Calculated properties

crystal	symmetry	case	method	average isomer shift relative to InSb [mm/s]
BaSb2Se4	P21/c	121Sb Mössbauer spectrum	r²SCAN+rVV10	-5.40
Hf1 Rh2 Sb2 Zr1	R3m	121Sb Mössbauer spectroscopy	r2SCAN	2.60
Ba2Cu4SnSb3	P-4m2	121Sb Mössbauer spectrum	r2SCAN	0.83
Pd1 Rh3 Sb4 Sr2	P-4m2	121Sb Mössbauer spectroscopy	r2SCAN	1.43
Cr1 Nb2 Sb5 Ti8	I422	121Sb Mössbauer spectroscopy	r2SCAN	2.32
O3 Sb1 Sr1	P2_1/c	121Sb Mössbauer spectroscopy	r2SCAN	-2.05
Ca1 Fe1 La1 O6 Sb1	P1	121Sb Mössbauer spectroscopy	r2SCAN	7.75